BiMoF₆ (#148)
functional: r2SCAN+U
E_f: -2.65 eV atom⁻¹

NiV5S8 (F-43m)
functional: DFT-r2SCAN
E_f: -1.09 eV atom⁻¹

Co₂AgZn₃ (#65)
functional: DFT-r2SCAN
E_f: 0.04 eV atom⁻¹

ordered GaSe₀.₅S₀.₅ (#31)
functional: DFT-PBEsol
E_f: -0.52 eV atom⁻¹

CaY₂Cu₂ (#127)
functional: DFT-r2SCAN
E_f: -0.09 eV atom⁻¹

Sc₃ZrFe₈ (#160)
functional: DFT-r2SCAN
E_f: -0.19 eV atom⁻¹

C₁₃H₆S₁₂ (#2)
functional: r2SCAN+rVV10
E_f: 0.24 eV atom⁻¹

Cu₂HgSiS₂Se₂ (#42)
functional: DFT (LDA)
remark: doubtful: it includes the strain energy of another functional's geometry
E_f: -0.38 eV atom⁻¹